Calculated properties

DFT-r2SCAN predicts that Ca4GeSb [#123] has a bare plasma frequency ωpl of 2.49 eV, a root-mean-square Fermi velocity of 4.10 ×10⁵ m/s, a λ × ρ0 of 33.4 ×10⁻¹⁶ Ω m², a lowest free-carrier plasma energy of 2.46 eV, a max. plasma freq. of 2.55 eV and a resistivity scaling figure of merit ρλ for the best axis of 31.8 ×10⁻¹⁶ Ω m².